Computed values

With HSE06, we obtain for TlAg(SeO4)2 (C2/m) a total (electronic + ionic) dielectric constant of 10.8. Calculations on Ba2CaB2S6 (C2/m) with r2SCAN yield a total (electronic + ionic) dielectric constant of 11.7. Calculations on La2MoO6 (C2/c) with r2SCAN yield a total (electronic + ionic) dielectric constant of 18.9. With r²SCAN+U and HSE06, we obtain for Sr2FeNbO6 (P21/c) a total (electronic + ionic) dielectric constant of 46.4. In the lab, SrFe0.5Nb0.5O3 (alloy) shows a static permittivity of 45 (ceramic, microwave frequency). With PBEsol, we obtain for Mg2CdZnS4 (R3m) a total (electronic + ionic) dielectric constant of 8.1. Calculations on MgNiO2 (P4/mmm) with PBEsol+U yield a total (electronic + ionic) dielectric constant of 11.2. Calculations on GeS2 (Fdd2) with r2SCAN yield a total (electronic + ionic) dielectric constant of 6.2. With r2SCAN, we obtain for La3Y13O24 (C2) a total (electronic + ionic) dielectric constant of 13.8. With r2SCAN, we obtain for MgZnGeS4 (I-4) (uniaxial [110] strain of +2.4%, laterally clamped) a total (electronic + ionic) dielectric constant of 8.0. Calculations on qatranaite (CaZn2(OH)6·2H2O) with r2SCAN yield a total (electronic + ionic) dielectric constant of 5.9. Calculations on Cs2CdZnF6 (Fm-3m) with PBEsol yield a total (electronic + ionic) dielectric constant of 8.8. Calculations on ZnAlGaSiAs4 (I-4) with PBEsol (remark: doubtful) yield a total (electronic + ionic) dielectric constant of 14.0. With r2SCAN, we obtain for MgZrPd2Sb2 (I-42d) a total (electronic + ionic) dielectric constant of 23.2. With PBEsol, we obtain for RbLuO2 (P6_3/mmc) a total (electronic + ionic) dielectric constant of 14.8. With r²SCAN+U and HSE06, we obtain for NiS3O9 (Cc) a total (electronic + ionic) dielectric constant of 5.2. With PBEsol, we obtain for Rb2LiIrBr6 (P-3m1) (-2.4% isotropic strain within the (11-20) plane) a total (electronic + ionic) dielectric constant of 8.4. Calculations on Ba2SrZn3O6 (C2) with r²SCAN+D3(BJ) yield a total (electronic + ionic) dielectric constant of 12.9. With r2SCAN, we obtain for YNbRh2Sb2 (Pmn2_1) a total (electronic + ionic) dielectric constant of 23.2. Calculations on double perovskite Sr2AlTaO6 (Fm-3m) with r2SCAN yield a total (electronic + ionic) dielectric constant of 23.2. Experiment gives it a static permittivity of 12. With r2SCAN, we obtain for Li7TaO6 (R3) (-0.75% isotropic strain within the (11-20) plane) a total (electronic + ionic) dielectric constant of 12.0. Calculations on MoSbOF9 (P2_1/c) with r²SCAN and r²SCAN+rVV10 yield a total (electronic + ionic) dielectric constant of 4.6. With r2SCAN, we obtain for ε-Bi2O3 a total (electronic + ionic) dielectric constant of 31.1. Experimentally, Bi2O3 (P21/c) has a static permittivity of 18.2 (298 K, at 2 MHz). Calculations on scheelite-type BaWO4 (I4_1/a) ((001)-plane biaxial strain: +3%, cell clamped out of plane) with r2SCAN yield a total (electronic + ionic) dielectric constant of 9.9. Experiment gives unstrained BaWO4 (I41/a) a static permittivity of 8.2 (ceramic, microwave). Calculations on VBO4 (I-4) with r2SCAN yield a total (electronic + ionic) dielectric constant of 7.4. With r2SCAN, we obtain for CoSi3P3 (P2_1) a total (electronic + ionic) dielectric constant of 19.6. With PBEsol, we obtain for CsNaOsO4 (I-4) (remark: doubtful) a total (electronic + ionic) dielectric constant of 4.9. Calculations on SrSeO3 (P2_1/m) with r2SCAN yield a total (electronic + ionic) dielectric constant of 11.6. With r2SCAN, we obtain for ZnHfO3 (R3c) (under uniaxial strain of +1.5% in the [1-100] direction) (remark: doubtful: two programs disagree under PBEsol) a total (electronic + ionic) dielectric constant of 29.4. Calculations on TiGeSi2O8 (Immm) ((001)-plane biaxial strain: +1.6%, cell clamped out of plane) with r²SCAN+D3(BJ) yield a total (electronic + ionic) dielectric constant of 22.0. Calculations on Co3Fe4(PO4)6 (P-1) with r²SCAN+U and HSE06 yield a total (electronic + ionic) dielectric constant of 9.6. With r2SCAN, we obtain for SrCaSn2O6 (Pmc21) a total (electronic + ionic) dielectric constant of 16.0. Calculations on InNbO3 (R-3) with HSE06 yield a total (electronic + ionic) dielectric constant of 20.7.